According to r²SCAN, monoclinic La3Th5P8 (C2/m) has a net moment of 0.00 μB/formula unit.
According to GGA-PBE, orthorhombic TiFeGe (Ima2) has a net moment of 0.11 μB/formula unit.